{"formula": "La2GaAl2Ge", "sg": "P-6m2", "xc": "PET-OMAD-S (machine-learned potential)", "Hill shear modulus [GPa]": 43.37, "Hill-averaged Young's modulus [GPa]": 106.7, "C11 [GPa]": 131.5, "C12 [GPa]": 47.53, "C13 [GPa]": 36.85, "C33 [GPa]": 96.36}
{"formula": "RbCa2NpO6", "sg": "R3, rhombohedral", "xc": "r²SCAN", "ΔE_hull [meV per atom]": 92, "cohesion energy [eV per atom]": 5.49, "ρ [g/cm^3]": 5.06, "ΔHf (incl. SOC) [eV per atom]": -2.895}
{"formula": "SrPdSi3", "sg": "I4mm, tetragonal", "case": "(100)-oriented surface, 10.7 Å film", "xc": "optPBE-vdW", "remark": "doubtful", "D(E) averaged from about 0.2 eV below to about 0.2 eV above EF [states/eV per atom]": 0.370}
{"formula": "ScHf3Ge4", "sg": "Pm, monoclinic", "xc": "r²SCAN", "g(EF) [per eV per atom]": 0.43}
{"formula": "GdNi2B2", "sg": "I4/mmm", "xc": "r²SCAN", "shear elastic modulus [GPa]": 87, "Young's modulus of elasticity [GPa]": 216}
{"formula": "Ho2O2(SO4) (holmium oxysulfate)", "sg": "C2/c, monoclinic", "xc": "r²SCAN", "vibrational frequency with the highest IR intensity [1/cm]": 1050, "intensity of the strongest IR band [km/mol]": 961, "total IR intensity [km/mol]": 6483, "ωLO,max [1/cm]": 1244}
{"formula": "ordered KGaI0.5Br2.5", "sg": "P1, triclinic", "xc": "LDA", "volume per atom [Å³/atom]": 30.3}
{"formula": "Bi2MgTiO6 (bismuth magnesium titanate)", "sg": "R3, rhombohedral", "xc": "r²SCAN", "incompressibility [GPa]": 99}
{"formula": "Y6IrS4", "sg": "Cmcm", "xc": "r²SCAN", "g(EF) [per eV per atom]": 0.41}
{"formula": "Y5Te8", "sg": "C2/m, monoclinic", "xc": "r2SCAN, intrinsic part, bands filled at 300 K", "r²SCAN intrinsic SHC for a spin current polarized along its flow direction [ħ/e S/cm]": 87, "intrinsic spin Hall conductivity calculated with r²SCAN [ħ/e S/cm]": 199}
{"formula": "InAsS3", "sg": "Pnma", "case": "As on In's site", "xc": "r2SCAN+rVV10 with HSE06 band edges", "remark": "further charges may be stable", "emission FWHM at 300 K for electron capture in charge state +1 [eV]": 0.34}
{"formula": "ZrMoGa", "sg": "Imma", "xc": "r²SCAN", "Im ε_inter at ħω = 3 eV": 15, "Im ε_inter at ħω = 5 eV": 9.7}
{"formula": "SrGa2As2O7", "sg": "R32", "xc": "r²SCAN", "phonon free energy at 50 K [meV per atom]": 64, "phonon free energy at 100 K [meV per atom]": 61, "phonon free energy at 200 K [meV per atom]": 49, "phonon free energy at 298 K [meV per atom]": 28, "phonon free energy at 600 K [meV per atom]": -71, "phonon free energy at 1000 K [meV per atom]": -258}
{"formula": "Ca2V2O7 (calcium pyrovanadate)", "sg": "C2/m, monoclinic", "case": "substitutional F on the O site, site 4i at 0.39 0 0.71, in the growth that favours it most", "xc": "r2SCAN with HSE06 band edges", "remark": "further charges may be stable", "E_form at the VBM (q = +1) [eV]": -2.21, "E_form at the VBM (q = 0) [eV]": 0.89}
{"formula": "InAl5P2As4", "sg": "Cm, monoclinic", "xc": "PET-MAD-S 1.6 (machine-learned potential)", "Hill shear modulus [GPa]": 39.00, "Hill-averaged Young's modulus [GPa]": 98.37, "polycrystalline Poisson's ratio ν (Hill average)": 0.261, "hardness (Vickers, empirical estimate) [GPa]": 5.889, "longitudinal wave velocity of the polycrystalline aggregate [km s⁻¹]": 5.719, "speed of sound (shear waves, polycrystal) [km s⁻¹]": 3.252}
{"formula": "SbO2(OH)", "sg": "P21/c", "xc": "r²SCAN", "magnetization M [Bohr magnetons per atom]": 0.00}
{"formula": "BaAu2In", "sg": "P63/mmc", "xc": "r²SCAN", "abs(CQ) for In [MHz]": 235, "highest NQR transition frequency for In [MHz]": 39.1}
{"formula": "Th2CO2", "sg": "P-3m1, trigonal", "case": "carriers: both", "xc": "a model fitted to full electron-phonon transport (PBEsol, on bands fitted to HSE06's, with spin-orbit coupling)", "optimal orientation-averaged n-type S²σ from a model fitted to full e-ph matrix elements [μW/(cm K²)]": 15, "peak directionally averaged thermoelectric power factor for holes, predicted by a model fit to full matrix elements [μW/(cm K²)]": 12}
{"formula": "Tl3Cd2I7", "sg": "Pbam, orthorhombic", "xc": "r2SCAN+rVV10", "shear elastic modulus [GPa]": 7.9, "Young's modulus of elasticity [GPa]": 20.6, "ν": 0.30, "ρ [g/cm^3]": 6.30, "incompressibility K [GPa]": 16.9, "A^U": 0.36}
{"formula": "AgCuIn2Te4", "sg": "I-4, tetragonal", "case": "at 1 GPa", "xc": "HSE06", "volume per atom [Å³/atom]": 31.6}
{"formula": "Y6N5F", "sg": "C2/m, monoclinic", "xc": "r²SCAN", "length of lattice vector a [Å]": 6.007, "lattice constant b [Å]": 10.39, "lattice parameter c [Å]": 5.996, "ρ [g/cm^3]": 5.860, "nearest-neighbor distance averaged over all atoms [Å]": 2.369, "conventional-cell β [deg]": 109.6}
{"formula": "BaCuSb", "sg": "P63/mmc, hexagonal", "xc": "r²SCAN", "formation enthalpy [eV per atom]": -0.84}
{"formula": "Ta9W", "sg": "P4/m, tetragonal", "xc": "r²SCAN", "resistivity ρ at 300 K [μΩ-cm]": 18.8}
{"formula": "SrCa6La", "sg": "C2/m, monoclinic", "xc": "r²SCAN", "elastic modulus c44 [GPa]": 16.4, "elastic modulus c55 [GPa]": 9.6, "elastic modulus c66 [GPa]": 14.9, "elastic modulus c15 [GPa]": -7.1, "elastic modulus c25 [GPa]": -1.1, "elastic modulus c35 [GPa]": 7.3}
{"formula": "Ti6Ga5Al", "sg": "C2/m", "xc": "r²SCAN", "volume per atom [Å³/atom]": 15.5}
{"formula": "NbMoGa", "sg": "I4mm", "xc": "r²SCAN", "shear elastic modulus [GPa]": 93.8, "Young's modulus of elasticity [GPa]": 242, "ν": 0.29, "ρ [g/cm^3]": 8.82, "incompressibility K [GPa]": 192, "A^U": 0.15}
{"formula": "Ca2MgPd13Si2", "sg": "R3m, rhombohedral", "case": "(0001)-oriented surface", "xc": "r²SCAN", "surface energy per unit area [J m⁻²]": 1.20}
{"formula": "K3I2Br", "sg": "P-3m1, trigonal", "xc": "r²SCAN", "depth of the hole polaron level [eV]": 2.27, "EST (hole) [eV]": 0.712}
{"formula": "HfCo2Cu", "sg": "P4/mmm, tetragonal", "case": "on the lattice of HfRh2Cu", "xc": "r²SCAN", "lowest zone-center optical phonon frequency (negative if imaginary) [1/cm]": 118.6}
{"formula": "RhSbTe", "sg": "P213, cubic", "xc": "r²SCAN", "Raman shift Δν̃ of the most intense peak [1/cm]": 176, "percent area of the most intense Raman band": 52, "Raman efficiency dS/dΩ of the most intense line [×10⁻⁹ per cm per sr]": 30000, "total Raman scattering efficiency [×10⁻⁹ per cm per sr]": 58000, "directionally averaged high-frequency permittivity": 23.16}
{"formula": "Re3Si", "sg": "R-3c, rhombohedral", "case": "(02-21)-oriented surface", "xc": "PBEsol", "vacuum work function [eV]": 4.89}
{"formula": "Bi3AsTe6", "sg": "R3m, rhombohedral", "xc": "r2SCAN's bands fitted to HSE06's (with spin-orbit coupling)", "E_CBM − E_VBM of the bands used (HSE06+SOC) [eV]": 0.07}